Calculated properties

Formula	Functional	Remark	Electronic dielectric constant	Static dielectric constant
amorphous As42Ge13Se45	r2SCAN+rVV10	a learned potential made the glass	8.17	11.8
melt-quenched amorphous Hf-Si-O (cation ratio Hf:Si = 68:32)	r2SCAN+rVV10	a learned potential made the glass	3.64	13.6
melt-quenched amorphous silicon lanthanum oxide (La/(Si+La) = 0.35)	r2SCAN+rVV10	a learned potential made the glass	2.98	10.4
melt-quenched amorphous silicon calcium boron oxide (Si₀.₈₄Ca₀.₀₉B₀.₀₇O₁.₈₇₅)	r2SCAN+rVV10	a learned potential made the glass	2.24	4.64
melt-quenched amorphous hafnium niobium scandium zirconium oxide (Nb/(Hf+Nb+Sc+Zr) = 0.23, Sc/(Hf+Nb+Sc+Zr) = 0.1, Zr/(Hf+Nb+Sc+Zr) = 0.05)	r2SCAN+rVV10	a learned potential made the glass	4.45	19.7
amorphous Zr70Pb30 oxide	r2SCAN+rVV10	a learned potential made the glass	4.76	24.8
melt-quenched amorphous aluminum germanium oxide (Ge/(Al+Ge) = 0.41)	r2SCAN+rVV10	a learned potential made the glass	2.95	8.87
amorphous Al69La31 oxide	r2SCAN+rVV10	a learned potential made the glass	3.26	13.6
melt-quenched amorphous HfLaON (26.9 at.% Hf, 11.5 at.% La, 42.5 at.% O and 19.1 at.% N)	r2SCAN+rVV10	a learned potential made the glass	5.14	24.6
melt-quenched amorphous silicon aluminum oxide (Si₀.₉₂Al₀.₀₈O₁.₉₆)	r2SCAN+rVV10	a learned potential made the glass; the cells have voids	2.13	3.87
melt-quenched amorphous tin hafnium indium oxide (Hf/(Sn+Hf+In) = 0.18, In/(Sn+Hf+In) = 0.16)	r2SCAN+rVV10	a learned potential made the glass	4.32	16.0
melt-quenched amorphous Te-Si (45 at.% Si, balance Te)	r2SCAN+rVV10	a learned potential made the glass	9.37	11.9
melt-quenched amorphous Se-As-S (25 at.% As and 5 at.% S, balance Se)	r2SCAN+rVV10	a learned potential made the glass	7.71	10.2
melt-quenched amorphous silicon boron phosphorus oxide (B/(Si+B+P) = 0.31, P/(Si+B+P) = 0.15)	r2SCAN+rVV10	a learned potential made the glass	2.17	3.87
amorphous Si57C43 at 2.589 g/cm³	r2SCAN+rVV10	a learned potential made the glass	10.6	15.3
amorphous Ti40La34Al26 oxide	r2SCAN+rVV10	a learned potential made the glass	4.17	19.9
melt-quenched amorphous IGTO (In:Sn:Ga = 39:38:23)	r2SCAN+rVV10	a learned potential made the glass	4.23	15.4
amorphous Si66B34 oxynitride with 39% N	r2SCAN+rVV10	a learned potential made the glass; the cells have voids	2.79	5.06
melt-quenched amorphous HfAlZrON (29.7 at.% Hf, 5.8 at.% Al, 3.1 at.% Zr, 35.6 at.% O and 25.8 at.% N)	r2SCAN+rVV10	a learned potential made the glass	5.57	25.0
melt-quenched amorphous hafnium tantalum oxide (Hf₀.₈₉Ta₀.₁₁O₂.₀₅₅)	r2SCAN+rVV10	a learned potential made the glass	4.45	20.1
melt-quenched amorphous aluminum yttrium hafnium oxide (Y/(Al+Y+Hf) = 0.38, Hf/(Al+Y+Hf) = 0.19)	r2SCAN+rVV10	a learned potential made the glass	3.53	14.6
melt-quenched amorphous tantalum aluminum oxide (Ta₀.₇₇Al₀.₂₃O₂.₂₇)	r2SCAN+rVV10	a learned potential made the glass	3.80	14.2
melt-quenched amorphous hafnium lutetium zirconium oxide (Lu/(Hf+Lu+Zr) = 0.34, Zr/(Hf+Lu+Zr) = 0.31)	r2SCAN+rVV10	a learned potential made the glass	4.30	19.6
melt-quenched amorphous titanium bismuth niobium oxide (Bi/(Ti+Bi+Nb) = 0.33, Nb/(Ti+Bi+Nb) = 0.25)	r2SCAN+rVV10	a learned potential made the glass	5.42	33.7